Computed values

PET-OMat-S (machine-learned potential) gives rhombohedral Pb2SeTe (R-3m) a unit cell volume (hexagonal axes, 12 atoms) of 391.5 Å³.
DFT (PBEsol) predicts that tetragonal FeMnPt3Ni (P4mm) (remark: not the ground state) has a unit cell volume (Z = 1) of 80.30 Å³.
DFT (PBEsol) gives triclinic MgCd2ZnSe4 (P1) a unit cell volume of 418.5 Å³, a number of formula units Z of 2 and a volume per atom of 26.15 Å³.
r2SCAN meta-GGA gives Li4Ta4Co4NiGe5 (I-4) a unit cell volume (Z = 2) of 485.3 Å³.
DFT (PBE) gives tetragonal KYZr2O6 (P4/mmm) a unit cell volume (Z = 1) of 140.1 Å³ and a volume per atom of 14.01 Å³.
PBEsol+D3(BJ) gives CdO (Fm-3m) a unit cell volume (Z = 4) of 101.9 Å³ and a volume per atom of 12.74 Å³.
DFT (PBE) gives orthorhombic NaSbSe2 (Pmmn) a unit cell volume of 210.4 Å³, a number of formula units Z of 2 and a volume per atom of 26.30 Å³.
rev-vdW-DF2 gives tetragonal CdCo3O4 (P-4m2) (remark: not the ground state) a unit cell volume (Z = 1) of 98.44 Å³ and a volume per atom of 12.30 Å³.
r2SCAN+rVV10 gives orthorhombic Cu2Ge2Te3 (C222_1) a unit cell volume (Z = 8) of 1454 Å³.
MS-B86bl gives rhombohedral BaTiO3 a unit cell volume (hexagonal axes, Z = 3) of 198.3 Å³.
DFT (PBEsol) predicts that trigonal Ir2In3 (P-3m1) has a unit cell volume of 95.85 Å³ and a number of formula units Z of 1.
r2SCAN meta-GGA predicts that tetragonal Ti5WSn2 (I4/mmm) has a unit cell volume of 280.8 Å³ and a number of atoms in the cell of 16.
DFT (PBE) predicts that trigonal Ba3SrTaNbO9 (P3m1) has a unit cell volume of 241.1 Å³, a number of atoms in the cell of 15 and a volume per atom of 16.07 Å³.
PBE+D3 predicts that rhombohedral Hg2SeTe (R3m) has a unit cell volume (hexagonal axes) of 389.6 Å³ and a number of formula units Z of 3.
r2SCAN meta-GGA gives monoclinic KLuP2O7 (P2_1/c) a unit cell volume of 668.8 Å³ and a number of formula units Z of 4.
r2SCAN meta-GGA predicts that HfTi5In7 (Imm2) has a unit cell volume of 554.1 Å³ and a number of atoms in the cell of 26.
PET-OMAD-S (machine-learned potential) predicts that hexagonal NbAu2 (P6/mmm) has a unit cell volume of 50.36 Å³, a number of atoms in the cell of 3 and a volume per atom of 16.79 Å³.
r2SCAN meta-GGA gives monoclinic NaSiH (P2_1/m) a unit cell volume (6 atoms) of 100.9 Å³.
PET-OMAD-S (machine-learned potential) gives orthorhombic CaCu2Si2 (Fmmm) a unit cell volume (Z = 4) of 314.2 Å³ and a volume per atom of 15.71 Å³.
DFT (PBE) gives BaCaHfTiO6 (F-43m) a unit cell volume (40 atoms) of 534.1 Å³.
r2SCAN meta-GGA gives orthorhombic Gd2BeO4 (Pna2_1) a unit cell volume of 318.1 Å³, a number of atoms in the cell of 28 and a volume per atom of 11.36 Å³.
GFN1-xTB (tight binding) gives hexagonal TaMo3S8 (P-6m2) (remark: doubtful: it relaxed to a cell whose proportions differ from the given one's by over 8%) a unit cell volume of 211.7 Å³ and a number of formula units Z of 1.
PET-OMat-S+D3(BJ) (machine-learned potential) predicts that YBiO4 (P2/c) has a unit cell volume of 159.8 Å³ and a number of atoms in the cell of 12.
PET-OMat-S (machine-learned potential) gives tetragonal TiNi2In (P4/mmm) a unit cell volume (Z = 1) of 58.60 Å³.